First-principles data

zinc indium gallium oxide Zn₃InGaO₆ in R3m, rhombohedral, holes; r2SCAN + spin-orbit coupling; thermopower S with 1e+18 carriers/cm³ at 600 K: 696 μV K⁻¹; thermopower S with 1e+19 carriers/cm³ at 600 K: 498 μV K⁻¹; thermopower S with 1e+20 carriers/cm³ at 600 K: 300 μV K⁻¹; thermopower S with 1e+21 carriers/cm³ at 600 K: 110 μV K⁻¹
Na2PaU2Se6 in C2/m; r2SCAN+rVV10; electron effective mass m*: 0.52 m_0
zinc tin oxide ZnSnO₂ in C2/m, monoclinic, 300 K; DFT-r2SCAN; phonon frequency at 50% of cumulative κ_lat (grain size 100 nm): 64 cm-1; phonon frequency at 90% of cumulative κ_lat (grain size 100 nm): 163 cm-1
tungsten(VI) oxytetrabromide (WOBr₄) in I4, tetragonal; r2SCAN+rVV10; mean onsite force constant of the tungsten atoms: 445 N/m; mean onsite force constant of the oxygen atoms: 291 N/m; mean onsite force constant of the bromine atoms: 91 N/m